Q: What does r2SCAN+rVV10 give for Ba2ScGaTe5 (space group #36)?
A: The excess energy of the non-polar reference phase over the polar crystal is 138 meV/atom.

Q: What does r2SCAN+rVV10 give for Ba2SnSb2 (space group #36)?
A: The excess energy of the non-polar reference phase over the polar crystal is 106 meV/atom.

Q: What does r2SCAN+rVV10 give for GaPSe2S2 (space group #5)?
A: The excess energy of the non-polar reference phase over the polar crystal is 460 meV/atom.